- Ir2CaP2 (P3221, #154), temperature: 600, bands: hse06: Boltzmann transport at a constant relaxation time (r2SCAN's bands fitted to HSE06's, with spin-orbit coupling) intrinsic (undoped) thermoelectric power at 600 K -72 μV K⁻¹